Computed values

[r2SCAN+rVV10] non-crystalline Sb40Se38S22 (remark: a learned potential made the glass; its conductivities tend to be high): Cahill-Pohl minimum thermal conductivity at 300 K = 0.26 W/(m K), Cahill-Pohl minimum thermal conductivity at high temperature = 0.27 W/(m K), longitudinal speed of sound = 2.26 km/s, transverse speed of sound = 1.19 km/s
[HSE06] SnGe4 (C2/m): volume = 25 Å³/atom
[PBEsol] Sr2Mg5Ga3 (Amm2): bulk modulus = 38 GPa
[r2SCAN+rVV10] Ba5AuP (P2_1/m, no. 11): elastic constant (C44) = 7.4 GPa, elastic constant (C55) = 7.0 GPa, elastic constant (C66) = 2.8 GPa, elastic constant (C15) = 1.3 GPa, elastic constant (C25) = 0.0 GPa, elastic constant (C35) = -3.4 GPa
[N12] Hf2CuGa (Amm2, no. 38): volume = 17 Å³/atom
[r2SCAN] Tb3Zn2Ga (P-3m1, no. 164) (remark: 4f moments left out): net magnetic moment = 0.0 μB/atom
[r2SCAN shifted to the HSE06 gap] CuAlCr4Se8 (F-43m, no. 216): direct absorption at 589 nm = 16 per μm, efficiency of an ideal solar cell 0.5 μm thick by direct absorption = 20.5 %
[r2SCAN] MgPt7Ge2Bi2 (I4/mmm): interband ε2 (3 eV) = 12, interband ε2 (5 eV) = 5.7
[r2SCAN] YZrTaN3 (P2_1/m, no. 11): elastic constant (C46) = -8.7 GPa
[r2SCAN] KAl(CO3)2 (R-3), at 300 K: frequency below which heat is carried (50%) = 84 cm-1, frequency below which heat is carried (90%) = 290 cm-1
[r2SCAN+rVV10] La3As2S (Immm, no. 71): quadrupole coupling size (S) = 0.699 MHz, highest NQR line (S) = 0.401 MHz
[PBEsol] K6OTe2 (P-3m1, no. 164): mean electron effective mass = 0.27 m_e
[r2SCAN] Cu2MnGaS4 (I-42m, no. 121): width of hyperbolic range = 0.00 eV, mean interband ε2 from 800 to 2500 nm = 4.1
[r2SCAN + spin-orbit coupling] NiPd3S4 (P42/m) (remark: The undoped crystal's own electrons and holes change the coefficient by 10 μV/K or more up to 10¹⁸ per cm³ at 300 K, up to 10²⁰ at 600 K and up to 10²¹ at 900 K, and the second set's often at heavier doping and lower temperature too. Those values, of which some even have their sign reversed, hang on the gap, and on giving electrons and holes the same relaxation time. r2SCAN usually makes a gap too narrow. HSE06 gives these bands a gap of 1.06 eV): undoped conductivity over relaxation time (300 K) = 0.013 ×10¹⁸ per Ω m s, undoped conductivity over relaxation time (600 K) = 0.62 ×10¹⁸ per Ω m s, undoped conductivity over relaxation time (900 K) = 2.8 ×10¹⁸ per Ω m s
[r2SCAN+rVV10] Ba2Zr3S8 (C2/m, no. 12), at a temperature of 300 K: frequency below which heat is carried (50%) = 33 cm-1, frequency below which heat is carried (90%) = 106 cm-1
[a photodiode's simulation (drift-diffusion, with HSE06's gap and carriers and r2SCAN+rVV10's spectrum)] AgMgGaSe3 (Cm, no. 8) (remark: for evenly absorbed light, since the calculation absorbs none): photodiode bandwidth = 3.35 GHz, saturation current density = 340.3 A/cm²
[r2SCAN] Sc6Co2Ge (Immm, no. 71), (101) slab, spin polarization neglected: work function = 3.8 eV
[r2SCAN] CaCu8As4 (I4/m, no. 87): absorption of a small sphere in water (400 to 700 nm) = 14 μm²/μm³, absorption of a small sphere in water (700 to 1350 nm) = 7.8 μm²/μm³
[r2SCAN+rVV10] Ag5PdTe6 (C2/m): permittivity at 633 nm (ε1) = -11, permittivity at 633 nm (ε2) = 7.0
[r2SCAN] LaPdAuSn2 (I-4m2): colour CIELAB (L*) = 75, colour CIELAB (a*) = 1, colour CIELAB (b*) = 6, colour CIELAB (C*) = 6
[r2SCAN+U] Ba8Mn8O23 (Amm2, no. 38): calculated least direct gap = 2.28 eV, calculated band gap with spin-orbit coupling = 2.26 eV
[HSE06] Cs2NiTe2S (P-1, no. 2): calculated band gap = 1.6 eV
[r2SCAN+rVV10] NiTiO3 (0001) covered by Cu3Al (100) (remark: this method failed a lab check: work of separation): work of separation = 1.45 J/m²
[r2SCAN+rVV10] Fr4RuO4 (I4/m): energy above hull = 0.0 meV/atom, density = 7.67 g/cm³, formation energy with spin-orbit coupling = -1.356 eV/atom